{"compound": "RhH (rhodium monohydride)", "space_group": "P4₂/mmc", "method": "GGA-PBEsol", "remark": "the magnetic order is undecided", "net moment per formula unit [μB]": 0.37}
{"compound": "Li₂Ti₃O₆", "space_group": "C2/m", "method": "r²SCAN", "remark": "the magnetic order is undecided", "net moment per formula unit [μB]": 0.00}
{"compound": "ScTaC₂", "space_group": "R-3m", "method": "r²SCAN", "net moment per formula unit [μB]": 0.00}
{"compound": "Sc3AlO6", "space_group": "Cmc21", "method": "HSE", "net moment per formula unit [μB]": 0.00}
{"compound": "LiIrO4", "space_group": "P21/c", "method": "r²SCAN", "net moment per formula unit [μB]": 0.00}
{"compound": "Rh4O3", "space_group": "R-3m", "method": "r²SCAN", "net moment per formula unit [μB]": 0.00}
{"compound": "CaAcMo₂O₈", "space_group": "I-4", "method": "r2SCAN+U", "net moment per formula unit [μB]": 1.00}
{"compound": "Ti₆Ga₂O", "space_group": "P-3m1", "method": "r²SCAN", "net moment per formula unit [μB]": 0.00}
{"compound": "RaAu", "space_group": "Pm-3m", "method": "r²SCAN", "net moment per formula unit [μB]": 0.00}
{"compound": "CsGdS₂", "space_group": "R-3m", "method": "PBEsol+SOC", "remark": "other calculations of this phase find no net moment", "net moment per formula unit [μB]": 6.95}
{"compound": "K2NaGaAs2", "space_group": "Ibam", "method": "r²SCAN", "net moment per formula unit [μB]": 0.00}
{"compound": "PdCu₅Ga₂", "space_group": "Pbam", "method": "r²SCAN", "net moment per formula unit [μB]": 0.00}
{"compound": "TiP₂O₇ (titanium(IV) pyrophosphate)", "space_group": "P6₃/m", "method": "r²SCAN", "net moment per formula unit [μB]": 0.00}
{"compound": "Mg₂Os₄IrSi₃", "space_group": "R3m", "method": "r²SCAN", "net moment per formula unit [μB]": 0.00}
{"compound": "Ni8AuSn4Te8", "space_group": "P63/mmc", "method": "r²SCAN", "net moment per formula unit [μB]": 0.00}
{"compound": "Cu2HgHfTe4", "space_group": "Pma2", "method": "HSEsol", "net moment per formula unit [μB]": 0.00}
{"compound": "ErHg", "space_group": "Pm-3m", "method": "GGA-PBE", "remark": "4f moments left out", "net moment per formula unit [μB]": 0.00}
{"compound": "Cr₂SbTe", "space_group": "P-6m2", "method": "LDA", "remark": "another spin order may be lower", "net moment per formula unit [μB]": 6.14}
{"compound": "GdAlO3 perovskite", "space_group": "Pnma", "method": "EV93", "remark": "other calculations of this phase find no net moment", "net moment per formula unit [μB]": 7.0}
{"compound": "GaCr₃O₄(OH)₄", "space_group": "R3m", "method": "r2SCAN+rVV10", "net moment per formula unit [μB]": 0.00}
{"compound": "SrVTeO₆", "space_group": "P312", "method": "r²SCAN", "net moment per formula unit [μB]": 0.00}
{"compound": "Cs₂SnH₆", "space_group": "Fm-3m", "method": "r²SCAN", "net moment per formula unit [μB]": 0.00}
{"compound": "Sr2NdCu2O7", "space_group": "I4/mmm", "method": "r²SCAN", "remark": "4f moments left out", "net moment per formula unit [μB]": 0.00}
{"compound": "Mg₂ZnO₃", "space_group": "P-3m1", "method": "HSEsol", "net moment per formula unit [μB]": 0.00}